| formula | symmetry | method | result | measured |
|---|---|---|---|---|
| K3Ca4F12 | Im-3 | r2SCAN | magnetic moment on the fluorine atom 0.08 μ_B | - |
| EuBe2(BO3)2 | Fddd | r2SCAN | magnetic moment on the europium atom 6.86 μ_B | - |
| Am₂O₆TiZr | I4/m, #87 | r²SCAN+U | magnetic moment on the americium atom 6.16 μ_B; magnetic moment on the zirconium atom 0.06 μ_B; magnetic moment on the titanium atom 0.28 μ_B | - |
| CoMn₅S₈ | F-43m, #216 | r2SCAN | magnetic moment on the cobalt atom -2.25 μ_B | - |
| CoCuY₂ | Amm2, #38 | r2SCAN | magnetic moment on the cobalt atom 1.39 μ_B | - |
| Ni₈Rh₂Zn | C2/m, #12 | r2SCAN | magnetic moment on the rhodium atom 0.77 μ_B; magnetic moment on the zinc atom -0.04 μ_B | - |
| IrTi₂V | Fm-3m, #225 | r2SCAN | magnetic moment on the titanium atom -0.11 μ_B; magnetic moment on the vanadium atom 1.83 μ_B; magnetic moment on the iridium atom 0.05 μ_B | - |
| Eu(OH)2I | P21/m | r²SCAN+rVV10 | magnetic moment on the europium atom 6.17 μ_B; magnetic moment on the iodine atom -0.05 μ_B | - |
| FeGaPt₂ | I4/mmm, #139 | r2SCAN | magnetic moment on the platinum atom 0.19 μ_B; magnetic moment on the iron atom 3.23 μ_B; magnetic moment on the gallium atom -0.04 μ_B | - |
| NiRh₂Ru | P4/mmm, #123 | r2SCAN | magnetic moment on the nickel atom 0.85 μ_B; magnetic moment on the ruthenium atom -0.08 μ_B; magnetic moment on the rhodium atom 0.23 μ_B | - |
| FLaPRu | P4/nmm, #129 | r2SCAN | magnetic moment on the lanthanum atom 0.05 μ_B; magnetic moment on the ruthenium atom 0.05 μ_B | - |
| Cl₇Cr₂Cs₃ | I4/mmm, #139 | r²SCAN+U+rVV10 | magnetic moment on the chromium atom 3.55 μ_B | - |
| Y2Cu2Al | Immm | r2SCAN | magnetic moment on the yttrium atom 0.08 μ_B | - |
| Ce2Ni2Sn | Immm | r2SCAN | magnetic moment on the cerium atom 0.94 μ_B; magnetic moment on the nickel atom -0.16 μ_B | - |
| orthorhombic SRO | - | r2SCAN | magnetic moment on the ruthenium atom 1.13 μ_B | ordered moment = 1.4 μB (perovskite, for Ru, neutron diffraction) |
| Co₂FeNNi | P4/mmm, #123 | r2SCAN | magnetic moment on the iron atom 2.66 μ_B; magnetic moment on the cobalt atom 1.53 μ_B; magnetic moment on the nickel atom 0.83 μ_B; magnetic moment on the nitrogen atom 0.09 μ_B | - |